Computed values

GaN, -1.5% biaxial strain parallel to (0001) | DFT (PBEsol) (remark: doubtful) | half-trace of the in-plane stress tensor (compression negative) -6.704 GPa